Simulation summary

Crystal	Space group	Theory	Result
BaSrZr$_{2}$O$_{6}$	#123	MACE-MPA-0+D3(BJ) (machine-learned potential)	conventional cell volume 148.6 Å³; number of atoms in the cell 10; volume per atom 14.86 Å³
PtB	#63	r2SCAN+rVV10	unit cell volume (8 atoms) 85.75 Å³
Ir	-	r2SCAN meta-GGA	unit-cell volume (4 atoms) 56.80 Å³; volume per atom 14.20 Å³
Na$_{2}$VBr$_{4}$	#65	r2SCAN+U	volume of the conventional unit cell (Z = 2) 396.9 Å³; volume per atom 28.35 Å³
NbW	#129	DFT (PBEsol)	cell volume V (Z = 2) 65.86 Å³
Mg$_{2}$CdZnS$_{4}$	#8	CHGNet 0.3.0 (machine-learned potential)	volume of the conventional unit cell 1111 Å³; number of formula units Z 6
PrZn$_{3}$WN$_{5}$	#4	r2SCAN meta-GGA	unit-cell volume 271.0 Å³; number of formula units Z 2
In4AlN3As2	R3m	PET-MAD-S 1.6 (machine-learned potential)	unit-cell volume (hexagonal axes) 561.8 Å³; number of formula units Z 3
CaFeO(AsO4)	C2/c	r2SCAN+U	volume of the unit cell (Z = 4) 389.1 Å³; volume per atom 12.16 Å³
Cs$_{2}$Li$_{2}$ThO$_{4}$	#12	MACE-MPA-0 (machine-learned potential)	unit cell volume (Z = 2) 324.8 Å³; volume per atom 18.04 Å³
NaInSn2	P212121	r2SCAN+rVV10	cell volume V 471.8 Å³; number of atoms in the cell 16; volume per atom 29.49 Å³
Cr$_{3}$Ru$_{3}$B	#227	DFT (PBE)	cell volume V (112 atoms) 1391 Å³
Ti2Ta	Cmcm	r2SCAN+SOC	volume of the unit cell (12 atoms) 210.6 Å³
Li3GaH6	C2/m	PET-OMat-S (machine-learned potential)	unit cell volume 172.3 Å³; number of formula units Z 2; volume per atom 8.614 Å³
MgNiF$_{6}$	#225	r2SCAN meta-GGA	unit cell volume 418.2 Å³; number of formula units Z 4
Rb$_{3}$NaMg$_{6}$Sn$_{2}$O$_{12}$	#12	r2SCAN meta-GGA	conventional cell volume 580.8 Å³; number of formula units Z 2
Mo3WAu8	Imm2	DFT (PBEsol)	cell volume V 390.4 Å³; number of formula units Z 2; volume per atom 16.27 Å³
BaSr$_{2}$Sn$_{3}$O$_{9}$	#123	MACE-MPA-0+D3(BJ) (machine-learned potential)	cell volume (15 atoms) 208.0 Å³
As1 Cd2 Cl1 I2 Mg1	Pm	DFT (PBEsol)	cell volume V (Z = 1) 236.3 Å³; volume per atom 33.76 Å³
Sr4N2ClI	R-3m	DFT (PBEsol)	unit cell volume (hexagonal axes) 583.1 Å³; number of formula units Z 3; volume per atom 24.29 Å³
LaBi2O4Se	P4/mmm	r2SCAN meta-GGA	unit cell volume (Z = 1) 147.1 Å³
Ti3Re8Al	P3m1	r2SCAN meta-GGA	cell volume V (12 atoms) 192.2 Å³
WPd2	Immm	optPBE-vdW	unit cell volume 91.79 Å³; number of atoms in the cell 6; volume per atom 15.30 Å³
CdTiBr$_{6}$	#148	vdW-DF-cx	cell volume V (hexagonal axes) 650.6 Å³; number of atoms in the cell 24
BeCd2SSe2	Imm2	DFT (PBEsol)	unit-cell volume (Z = 2) 274.5 Å³; volume per atom 22.87 Å³
PdCu$_{4}$Ga$_{4}$	#139	r2SCAN meta-GGA	cell volume 242.8 Å³; number of formula units Z 2
Li$_{3}$Ce$_{3}$HfSe$_{8}$	#166	r2SCAN+rVV10	volume of the conventional unit cell (hexagonal axes, Z = 3) 1151 Å³; volume per atom 25.57 Å³
CaPdNiP$_{2}$	#119	HSE06 hybrid DFT	volume of the unit cell (Z = 2) 153.7 Å³; volume per atom 15.37 Å³
CuSnBi	F-43m	GAM	conventional cell volume 315.4 Å³; number of atoms in the cell 12
Pt$_{2}$MgGa$_{2}$	#8	r2SCAN meta-GGA	volume of the unit cell (10 atoms) 167.8 Å³; volume per atom 16.78 Å³
SnSi$_{2}$	#156	MACE-MPA-0 (machine-learned potential)	cell volume V 150.8 Å³; number of atoms in the cell 6
Ba4Rh2Au2CN	I4/mmm	DFT (PBEsol)	unit cell volume (20 atoms) 488.8 Å³